Computed values

[HSE06+BSE] C2H9N4O4P in Cc, under 2 GPa: lowest direct exciton binding energy = 2.517 eV, spectral position of the lowest-energy bright exciton = 5.010 eV, n at 589 nm including e–h interaction = 1.766
[HSE06+BSE] Y2NbVO8 in I-4: lowest direct exciton binding energy = 1.061 eV, spectral position of the lowest-energy bright exciton = 3.782 eV, n at 589 nm including e–h interaction = 2.231
[HSE06+BSE] TlMnF3 in Pm-3m: lowest direct exciton binding energy = 0.892 eV, n at 589 nm including e–h interaction = 1.807
[G0W0+BSE] KB3S5 in P1, uniaxial strain ∥ [010]: +1.2%: lowest direct exciton binding energy = 1.013 eV, spectral position of the lowest-energy bright exciton = 3.749 eV, n at 589 nm including e–h interaction = 2.097
[HSE06+BSE] BeCN2 in I-42d: lowest direct exciton binding energy = 1.047 eV, spectral position of the lowest-energy bright exciton = 5.017 eV, n at 589 nm including e–h interaction = 1.981
[HSE06+BSE] C8H4N2 in P21/c, at 0.5 GPa: lowest direct exciton binding energy = 1.216 eV, spectral position of the lowest-energy bright exciton = 3.024 eV, n at 589 nm including e–h interaction = 1.974
[HSE06+BSE] Xe in Im-3m: lowest direct exciton binding energy = 1.547 eV, spectral position of the lowest-energy bright exciton = 5.832 eV, n at 589 nm including e–h interaction = 1.592 [experimental value: Xe (fcc, Fm-3m): exciton binding energy 1.02 eV (Wannier series Rydberg, fitted for n >= 2); Xe (solid, Fm-3m): refractive index 1.49 (at 488 nm, 60 K)]
[HSE06+BSE] zinc-blende SrO in F-43m: lowest direct exciton binding energy = 0.692 eV, spectral position of the lowest-energy bright exciton = 3.864 eV, n at 589 nm including e–h interaction = 2.004 [experimental value: SrO (Fm-3m): refractive index 1.871 (at 589 nm)]
[HSE06+BSE] 2H-CuAlO2 in P63/mmc: lowest direct exciton binding energy = 0.588 eV, spectral position of the lowest-energy bright exciton = 3.582 eV, n at 589 nm including e–h interaction = 2.460
[HSE06+BSE] BaHOCl in P63mc: lowest direct exciton binding energy = 0.962 eV, spectral position of the lowest-energy bright exciton = 5.546 eV, n at 589 nm including e–h interaction = 1.796
[HSE06+BSE] calcite CaCO3, under 8 GPa: lowest direct exciton binding energy = 2.975 eV, spectral position of the lowest-energy bright exciton = 6.038 eV, n at 589 nm including e–h interaction = 1.744 [experimental value: CaCO3 (R-3c) at ambient pressure: refractive index 1.58 (powder, average over orientations)]
[HSE06+BSE] NaBrF2 in R-3m, (0001) in-plane biaxial strain of -3.6%: lowest direct exciton binding energy = 2.406 eV
[HSE06+BSE] tetragonal scheelite LuNbO4 (remark: doubtful): lowest direct exciton binding energy = 0.808 eV, spectral position of the lowest-energy bright exciton = 5.071 eV, n at 589 nm including e–h interaction = 2.224
[HSE06+BSE] C6H8N10O10 in P-1, under 1.5 GPa: lowest direct exciton binding energy = 2.442 eV, spectral position of the lowest-energy bright exciton = 2.542 eV
[HSE06+BSE] Be2Br3I in Cm: lowest direct exciton binding energy = 1.461 eV, spectral position of the lowest-energy bright exciton = 5.396 eV, n at 589 nm including e–h interaction = 1.917
[HSE06+BSE] CsYTeSe in R3m, in the unit cell of CsAcTeSe: lowest direct exciton binding energy = 0.483 eV